Formula, Symmetry, Theory, Conventional cell volume (Z = 1) [Å³]
HfVN2, "P4/mmm, #123", MACE-MPA-0 (machine-learned potential), 41.93